[r2SCAN] monoclinic Ca2YScSe4 (space group P2/m): Re(ε) at 633 nm = 0.13, imaginary part of the dielectric constant at a wavelength of 633 nm = 2.1
[r2SCAN] orthorhombic BaCa2Si6 (space group Immm): Re(ε) at 633 nm = 3.7, imaginary part of the dielectric constant at a wavelength of 633 nm = 14
[r2SCAN] C14 TiZn2: Re(ε) at 633 nm = -3.4, imaginary part of the dielectric constant at a wavelength of 633 nm = 19
[r2SCAN] Ba2ZnSn (space group P21/m): Re(ε) at 633 nm = 2.9, imaginary part of the dielectric constant at a wavelength of 633 nm = 13
[r2SCAN+rVV10] monoclinic Ca3MgN2 (space group C2/m): Re(ε) at 633 nm = 5.9, imaginary part of the dielectric constant at a wavelength of 633 nm = 2.7
[r2SCAN] Y6PtCu5 (space group Cmmm): Re(ε) at 633 nm = -3.2, imaginary part of the dielectric constant at a wavelength of 633 nm = 5.8
[r2SCAN] La2Ni4AlSi3 (space group P-4m2): Re(ε) at 633 nm = 0.04, imaginary part of the dielectric constant at a wavelength of 633 nm = 14
[r2SCAN] triclinic ordered Ga0.5Al0.5 (space group P-1): Re(ε) at 633 nm = -65, imaginary part of the dielectric constant at a wavelength of 633 nm = 22
[r2SCAN] trigonal Pt2ZnAl2 (space group P-3m1): Re(ε) at 633 nm = -1.5, imaginary part of the dielectric constant at a wavelength of 633 nm = 10
[r2SCAN] orthorhombic SrMg6Ag6 (space group Immm): Re(ε) at 633 nm = -18, imaginary part of the dielectric constant at a wavelength of 633 nm = 5.9
[r2SCAN] monoclinic Ca2Pt2Sb (space group C2/c): Re(ε) at 633 nm = 4.5, imaginary part of the dielectric constant at a wavelength of 633 nm = 15
[r2SCAN] ScZrPt2Sn2 (space group R3m): Re(ε) at 633 nm = 18, imaginary part of the dielectric constant at a wavelength of 633 nm = 1.9
[r2SCAN] C15 ZrZn2 (space group Fd-3m): Re(ε) at 633 nm = -5.6, imaginary part of the dielectric constant at a wavelength of 633 nm = 18
[r2SCAN] orthorhombic LaPd3Al2 (space group Cmcm): Re(ε) at 633 nm = -7.8, imaginary part of the dielectric constant at a wavelength of 633 nm = 16
[r2SCAN] tetragonal La2YSn (space group P4/mmm): Re(ε) at 633 nm = -6.3, imaginary part of the dielectric constant at a wavelength of 633 nm = 20
[r2SCAN] orthorhombic Hf2Rh5As (space group Pbam): Re(ε) at 633 nm = 12, imaginary part of the dielectric constant at a wavelength of 633 nm = 26
[r2SCAN] tetragonal Hf4CN (space group I4_1md): Re(ε) at 633 nm = 2.6, imaginary part of the dielectric constant at a wavelength of 633 nm = 14
[r2SCAN] orthorhombic Zr4RhPd (space group Cmmm): Re(ε) at 633 nm = -6.4, imaginary part of the dielectric constant at a wavelength of 633 nm = 28
[r2SCAN] D023-VAl3 (space group I4/mmm): Re(ε) at 633 nm = 8.7, imaginary part of the dielectric constant at a wavelength of 633 nm = 25
[r2SCAN] orthorhombic ZrNiB4 (space group Cmmm): Re(ε) at 633 nm = 3.4, imaginary part of the dielectric constant at a wavelength of 633 nm = 16
[r2SCAN+rVV10] Ag3HfS4 (space group P-43m): Re(ε) at 633 nm = 3.5, imaginary part of the dielectric constant at a wavelength of 633 nm = 0.43
[r2SCAN] Mg4PdPt2 (space group R-3m): Re(ε) at 633 nm = -12, imaginary part of the dielectric constant at a wavelength of 633 nm = 14
[r2SCAN+rVV10] hexagonal BaPdSb (space group P6_3/mmc): Re(ε) at 633 nm = -0.90, imaginary part of the dielectric constant at a wavelength of 633 nm = 11
[r2SCAN+rVV10] monoclinic NiRhTe4 (space group C2/m): Re(ε) at 633 nm = -5.3, imaginary part of the dielectric constant at a wavelength of 633 nm = 22
[r2SCAN] trigonal Sr2Mg12Al7 (space group P-3): Re(ε) at 633 nm = -21, imaginary part of the dielectric constant at a wavelength of 633 nm = 32
[r2SCAN] hexagonal MgNi6Si4 (space group P-6m2): Re(ε) at 633 nm = 3.8, imaginary part of the dielectric constant at a wavelength of 633 nm = 16
[r2SCAN] tetragonal Y2CoCdC (space group P4/mmm): Re(ε) at 633 nm = 3.3, imaginary part of the dielectric constant at a wavelength of 633 nm = 15
[r2SCAN] HoNi2Si2 (space group I4/mmm): Re(ε) at 633 nm = -1.8, imaginary part of the dielectric constant at a wavelength of 633 nm = 9.8
[r2SCAN] hexagonal Sc3ZnC2 (space group P6_3/mmc): Re(ε) at 633 nm = -0.59, imaginary part of the dielectric constant at a wavelength of 633 nm = 17
[r2SCAN] orthorhombic LaPd4Cu (space group Cmmm): Re(ε) at 633 nm = 0.71, imaginary part of the dielectric constant at a wavelength of 633 nm = 25
[r2SCAN+rVV10] tetragonal LaIn2Bi (space group P4/mmm): Re(ε) at 633 nm = -15, imaginary part of the dielectric constant at a wavelength of 633 nm = 16
[r2SCAN+rVV10] monoclinic Ca2ScHfSb4 (space group P2/m): Re(ε) at 633 nm = 1.2, imaginary part of the dielectric constant at a wavelength of 633 nm = 12